Computed values

monoclinic HfNF in P21/m, species: O2, start: crystal by r2SCAN -> gravimetric O2 uptake in the first step 1.5 %